Simulation summary

B4As3Sb (space group Cm)
functional: PBEsol
volume of the unit cell: 234.6 Å³
number of formula units Z: 2

ZnSiAs₂ (zinc silicon arsenide) (space group R3m)
functional: PET-MAD-S 1.6 (machine-learned potential)
unit cell volume (hexagonal axes): 261.7 Å³
number of atoms in the cell: 12